DFT results

Si on P's site in β-ZnP2 [P21/c] (site 4e at 0.08 0.74 0.89) was studied in HSE06, where its zero phonon line (hole capture at charge -1) equals 0.91 eV, its relaxation energy (hole capture at charge -1) equals 0.16 eV, its mean phonon energy (hole capture at charge -1) equals 36 meV, its lower bound on the Huang Rhys factor (hole capture at charge -1) equals 4.6, its classical barrier to nonradiative capture (hole capture at charge -1) equals 0.85 eV and its emission peak if radiative (hole capture at charge -1) equals 0.75 eV.
Within r2SCAN with HSE06 band edges, the point defect K<sub>Ba</sub> in BaSrMgSi<sub>2</sub>O<sub>7</sub> [P2<sub>1</sub>] (remark: further charges may be stable) is found to have a zero phonon line (electron capture at charge 0) of 4.71 eV, a relaxation energy (electron capture at charge 0) of 1.25 eV, a mean phonon energy (electron capture at charge 0) of 74 meV, a lower bound on the Huang Rhys factor (electron capture at charge 0) of 17.0, a classical barrier to nonradiative capture (electron capture at charge 0) of 2.38 eV and an emission peak if radiative (electron capture at charge 0) of 3.45 eV.
Within r2SCAN+rVV10 with HSE06 band edges, the point defect V<sub>Mo</sub> in W<sub>2</sub>MoSe<sub>6</sub> [P-6m2] is found to have a zero phonon line (hole capture at charge -2) of 0.88 eV, a relaxation energy (hole capture at charge -2) of 0.09 eV, a mean phonon energy (hole capture at charge -2) of 22 meV, a lower bound on the Huang Rhys factor (hole capture at charge -2) of 4.0, a classical barrier to nonradiative capture (hole capture at charge -2) of 1.84 eV and an emission peak if radiative (hole capture at charge -2) of 0.79 eV.
The point defect Mo<sub>V</sub> in gallium vanadate [C2/m] was studied in r2SCAN with HSE06 band edges (remark: further charges may be stable), where its zero phonon line (hole capture at charge 0) equals 2.92 eV.